DFT results

crystal, space group, functional, remark, result
Ir3Zn22, C2/m, r2SCAN meta-GGA, -, volume of the conventional unit cell (Z = 2) 723.5 Å³; volume per atom 14.47 Å³
CaAlAsO, P63mc, SevenNet-0 (machine-learned potential), -, cell volume (8 atoms) 153.2 Å³
FeCo5Al6, Cmmm, SevenNet-0 (machine-learned potential), -, unit cell volume 279.4 Å³; number of atoms in the cell 24
Au2Pd3Sn2, C2/m, MACE-MPA-0 (machine-learned potential), doubtful: it relaxed to a cell whose proportions differ from the given one's by over 8%, unit cell volume 254.4 Å³; number of formula units Z 2
Ba10CuZn4W5O30, C2/m, r2SCAN meta-GGA, -, unit cell volume 1341 Å³; number of formula units Z 2; volume per atom 13.41 Å³
UGeS, P4/nmm, HSEsol, -, cell volume (6 atoms) 120.0 Å³
WPt7, Fm-3m, MACE-MPA-0 (machine-learned potential), -, unit cell volume (Z = 4) 500.9 Å³; volume per atom 15.65 Å³
Sr4Ga2Al, R-3m, r2SCAN+SOC, -, volume of the conventional unit cell (hexagonal axes) 710.4 Å³; number of atoms in the cell 21
LiSO3Cl, C2/m, r2SCAN+rVV10, -, unit cell volume (24 atoms) 384.0 Å³; volume per atom 16.00 Å³
CsRbNa2Se2, P4mm, r2SCAN+D3(BJ), -, conventional cell volume 189.6 Å³; number of formula units Z 1
Ge2C, Imm2, DFT (PBEsol), -, conventional cell volume 178.5 Å³; number of formula units Z 4; volume per atom 14.88 Å³
TaNbV2O10, Pm, PET-OMAD-S (machine-learned potential), -, cell volume 180.3 Å³; number of formula units Z 1; volume per atom 12.88 Å³